ErCo3Si2 (Imma) / DFT-r2SCAN / mean Bader charge (Er) 1.62 e / mean Bader charge (Co) -0.65 e / mean Bader charge (Si) 0.17 e
HfNi$_{2}$P$_{2}$Y (P6$_{3}$/mmc) / DFT-r2SCAN / mean Bader charge (Y) 1.74 e / mean Bader charge (Hf) 1.82 e / mean Bader charge (Ni) -0.59 e / mean Bader charge (P) -1.19 e
Ni$_{4}$SnY (Cmmm) / DFT-r2SCAN / mean Bader charge (Y) 1.71 e / mean Bader charge (Ni) -0.42 e / mean Bader charge (Sn) -0.04 e
NPtTi$_{2}$ (Cmcm) / DFT-r2SCAN / mean Bader charge (Ti) 1.58 e / mean Bader charge (Pt) -1.27 e / mean Bader charge (N) -1.89 e
TlCuSe (P4/nmm) / r²SCAN+rVV10 / mean Bader charge (Tl) 0.47 e / mean Bader charge (Cu) 0.38 e / mean Bader charge (Se) -0.85 e
Cd$_{2}$Cl$_{6}$Pb (P$\bar{3}$1m) / r²SCAN+rVV10 / mean Bader charge (Pb) 1.38 e / mean Bader charge (Cd) 1.23 e / mean Bader charge (Cl) -0.64 e
CrFO (P2$_{1}$/c) / r²SCAN+U / mean Bader charge (Cr) 1.93 e / mean Bader charge (O) -1.16 e / mean Bader charge (F) -0.77 e
GaIr$_{2}$Ni$_{8}$ (C2/m) / DFT-r2SCAN / mean Bader charge (Ni) 0.05 e / mean Bader charge (Ir) -0.40 e / mean Bader charge (Ga) 0.42 e
AgMg$_{3}$Y (P2$_{1}$/m) / DFT-r2SCAN / mean Bader charge (Y) 1.45 e / mean Bader charge (Mg) 0.57 e / mean Bader charge (Ag) -3.17 e
EuRu4Sb12 (Im-3) / DFT-r2SCAN / mean Bader charge (Eu) 1.41 e / mean Bader charge (Ru) -0.53 e / mean Bader charge (Sb) 0.06 e
BiInN$_{2}$Ti$_{4}$ (P$\bar{6}$m2) / DFT-r2SCAN / mean Bader charge (Ti) 1.41 e / mean Bader charge (In) -0.85 e / mean Bader charge (Bi) -0.83 e / mean Bader charge (N) -1.98 e
Cl$_{6}$NaTiTl$_{2}$ (P$\bar{1}$) / r²SCAN+U+rVV10 / mean Bader charge (Na) 0.88 e / mean Bader charge (Tl) 0.79 e / mean Bader charge (Ti) 1.94 e / mean Bader charge (Cl) -0.73 e